Computed values

[r2SCAN, with independent particles] LiMn2Al8 (space group No. 14), gap: HSE06, wavelength: 248, period: 100, width: 30, height: 150: optical constant n of the film at a wavelength of 248 nm = 1.16, extinction coefficient k of the film at 248 nm = 3.06